DFT results

At the r²SCAN level, KLuO2 (space group R-3m) shows a size of the Lu NMR quadrupolar coupling CQ of 1477 MHz, a highest-frequency Lu NQR line of 317 MHz, an electric field gradient Vzz at O of -0.091 ×10²¹ V/m², an asymmetry parameter of the electric field gradient at O of 0.00, a size of the O NMR quadrupolar coupling CQ of 0.056 MHz and a highest-frequency O NQR line of 0.017 MHz. At the r²SCAN level, V2CoPd6 (space group Fmmm) shows a size of the Co NMR quadrupolar coupling CQ of 28.8 MHz and a highest-frequency Co NQR line of 6.18 MHz. At the r²SCAN level, La4MgGa3 (space group P4/mmm) shows a size of the Mg NMR quadrupolar coupling CQ of 0.742 MHz and a highest-frequency Mg NQR line of 0.223 MHz. According to r2SCAN+rVV10, C7H4INO4 (space group P21/c) has a size of the I NMR quadrupolar coupling CQ of 1995 MHz and a highest-frequency I NQR line of 597 MHz.